{"compound": "CdIn2SiAs2P2", "space_group": "Fmm2", "method": "HSE06", "highest zone-center phonon frequency of the computed cell [cm⁻¹]": 451.5, "formation energy referenced to the I-42m phases of CdIn2SiAs4 and CdIn2SiP4 [meV per atom]": 6.566}
{"compound": "cubic Ag6SbAsO8", "space_group": "P23, No. 195", "method": "MACE-MPA-0 (machine-learned potential)", "highest zone-center phonon frequency of the computed cell [cm⁻¹]": 686.6}
{"compound": "beta-NaS", "space_group": "P63/mmc", "method": "r2SCAN", "highest zone-center phonon frequency of the computed cell [cm⁻¹]": 449.6}
{"compound": "PbSnSeTe", "space_group": "P21/m", "method": "HSE06", "highest zone-center phonon frequency of the computed cell [cm⁻¹]": 122.9}